Computed values

With LDA, we obtain for Zr2WIn (P4/mmm) a volume of the conventional unit cell (4 atoms) of 77.05 Å³. Calculations on Co4OsPt3 (P-6m2) with r2SCAN yield a cell volume V (8 atoms) of 105.8 Å³. Calculations on MgCuSn (Pnma) with r2SCAN+rVV10 yield a volume of the conventional unit cell of 231.0 Å³ and a number of formula units Z of 4. Calculations on La4Ti3O12 (P-1) with r2SCAN yield a unit cell volume of 969.0 Å³, a number of formula units Z of 4 and a volume per atom of 12.75 Å³. Calculations on V5Ag (Cmmm) with SOGGA11 yield a unit cell volume (12 atoms) of 177.9 Å³ and a volume per atom of 14.83 Å³. Calculations on Co2Ni2SnGe (Pmc21) with PET-OMat-S (machine-learned potential) yield a unit cell volume (12 atoms) of 154.2 Å³. Calculations on CoNiSe4 (P2/m) with PET-OMat-S (machine-learned potential) yield a unit-cell volume of 106.3 Å³ and a number of atoms in the cell of 6. Calculations on ScGa7N8 (Cm) with r2SCAN yield a conventional cell volume of 375.7 Å³ and a number of formula units Z of 2.